Calculated properties

PBEsol+DMFT run on NbS3SeW in No. 156 finished: Sommerfeld coefficient = 7.794 mJ/(mol K²)
PBEsol+DMFT run on Co5NbNiTa in No. 123 finished: Sommerfeld coefficient = 27.472 mJ/(mol K²)
PBEsol+DMFT run on Co6NbTi5 in No. 65 finished: Sommerfeld coefficient = 77.21 mJ/(mol K²)
PBEsol+DMFT run on L11 PtPd in R-3m finished: Sommerfeld coefficient = 8.302 mJ/(mol K²)
PBEsol+DMFT run on Co4Ir in No. 139 finished: Sommerfeld coefficient = 64.15 mJ/(mol K²)
PBEsol+DMFT run on NbTa2W5 in Pm finished: Sommerfeld coefficient = 9.744 mJ/(mol K²)
PBEsol+DMFT run on Au6NbTa2 in No. 166 finished: Sommerfeld coefficient = 6.318 mJ/(mol K²)
PBEsol+DMFT run on CoMn2Ni2 in No. 8 finished: Sommerfeld coefficient = 51.40 mJ/(mol K²)
PBEsol+DMFT run on YZr2Rh4Zn in R-3m finished: Sommerfeld coefficient = 14.264 mJ/(mol K²)
PBEsol+DMFT run on TaCo2 in Fd-3m finished: Sommerfeld coefficient = 17.448 mJ/(mol K²)
PBEsol+DMFT run on Hf3TiZn in No. 63 finished: Sommerfeld coefficient = 19.835 mJ/(mol K²)
PBEsol+DMFT run on Nb2PtS6 in No. 2, Cm ordering finished: Sommerfeld coefficient = 11.745 mJ/(mol K²)
PBEsol+DMFT run on CuIrO4 in No. 109, (110) surface plane, d_slab = 4.4 Å finished: Sommerfeld coefficient = 40.170 mJ/(mol K²)
PBEsol+DMFT run on PtS4Se2V2 in No. 156, in the Sn2PtS4Se2 lattice finished: Sommerfeld coefficient = 126.72 mJ/(mol K²)
PBEsol+DMFT run on CoTa2 in No. 140, biaxial ε_∥ = -2%, (001) plane finished: Sommerfeld coefficient = 6.351 mJ/(mol K²)
PBEsol+DMFT run on Fe3MnSi4 in No. 146, biaxial ε_∥ = +1.6%, (0001) plane finished: Sommerfeld coefficient = 31.056 mJ/(mol K²)
PBEsol+DMFT run on TiS in P-6m2, +1.6% biaxial strain in the (11-20) plane finished: Sommerfeld coefficient = 0.784 mJ/(mol K²)
PBEsol+DMFT run on MoSnSSe3 in P3m1, at 1.5 GPa finished: Sommerfeld coefficient = 6.066 mJ/(mol K²)
PBEsol+DMFT run on MoTa4, (001) surface slab, ~8 Å thick ({100} of the parent cubic lattice), outermost Ta replaced by Zr finished: Sommerfeld coefficient = 16.455 mJ/(mol K²)
PBEsol+DMFT run on AlCoNiRu in No. 129, SL with (m, n) = (1, 1) finished: Sommerfeld coefficient = 22.292 mJ/(mol K²)
PBEsol+DMFT run on B2 CoSi finished: Sommerfeld coefficient = 6.608 mJ/(mol K²); vs measured: CoSi (P213): Sommerfeld coefficient = 1.3 mJ/(mol K²)
PBEsol+DMFT run on V6PtAl in Pm-3 finished: Sommerfeld coefficient = 37.784 mJ/(mol K²)
PBEsol+DMFT run on δ′-NTi2, biaxial ε_∥ = -3%, (100) plane finished: Sommerfeld coefficient = 4.113 mJ/(mol K²)
PBEsol+DMFT run on AgCo2Mg6 in No. 164 finished: Sommerfeld coefficient = 29.898 mJ/(mol K²)